## LaCrTeO6 (P-31c, No. 163)
PBEsol+DMFT at 600 K, paramagnetic results
maximum DMFT instantaneous local moment √⟨m_z²⟩: 3.07 μ_B
maximum persistent local magnetic moment along one axis in the paramagnetic state (DMFT): 2.9 μ_B
PM-phase electronic gap within DMFT: 3.1 eV

## Ca2CrSbO6 (P2_1/m, No. 11)
PBEsol+DMFT at 600 K, paramagnetic results
maximum DMFT instantaneous local moment √⟨m_z²⟩: 3.06 μ_B
maximum persistent local magnetic moment along one axis in the paramagnetic state (DMFT): 2.9 μ_B
PM-phase electronic gap within DMFT: 1.9 eV